Calculated properties

Crystal, Space group, System, Theory, Formation energy from the elements [eV atom⁻¹]
HfCu2In, Fm-3m, -, DFT (LDA), -0.24
RbLaO2, R-3m, -, DFT (r2SCAN), -2.83
Ca2PtCuP2, P-6m2, -, r²SCAN+rVV10, -1.11
ScSbTe3, -, freestanding sheet, PET-MAD-S 1.6+D3(BJ) (machine-learned potential), -0.71
LiGaGe, F-43m, -, PET-OMAD-S (machine-learned potential), -0.29
Hf5Si3B, P63/mcm, -, DFT (r2SCAN), -0.81
TiVAs2, P-3m1, no spin, DFT (r2SCAN), -0.75
Rb2SiTe3, P-1, -, r²SCAN+rVV10, -0.79